Computed values

| compound | space group | functional | result |
|---|---|---|---|
| LiRuGa₂ | Fm3̄m, no. 225 | r2SCAN | unit-cell volume (16 atoms) 216.2 Å³; volume per atom 13.51 Å³ |
| SrCaLa2Pt8 | C2/m | PBEsol | unit-cell volume (24 atoms) 532.5 Å³ |